YGa2 (I41/amd) by DFT (r2SCAN) => average vacancy-set energy 1.84 eV
SmNiIr (Imma) by DFT (r2SCAN) => average vacancy-set energy 1.50 eV
Sc2Fe3Co (P-43m) by DFT (r2SCAN) => average vacancy-set energy 2.88 eV
Ba6Ca7 (R-3m) by DFT-PBEsol => average vacancy-set energy 0.75 eV
Ni5Al3 (Cmmm) by DFT (r2SCAN) => average vacancy-set energy 1.31 eV
HfMn6GaSn5 (P-6m2) by DFT (r2SCAN) => average vacancy-set energy 1.05 eV
YCoSi2 (Cmcm) by DFT (r2SCAN) => average vacancy-set energy 1.84 eV
BaZnBi2 (I4/mmm) by r²SCAN+rVV10 => average vacancy-set energy 0.98 eV
Zr4Fe7Si (R-3m) by DFT (r2SCAN) => average vacancy-set energy 2.71 eV
Sc3Nb2Si3 (P63/mcm) by DFT-PBEsol => average vacancy-set energy 2.96 eV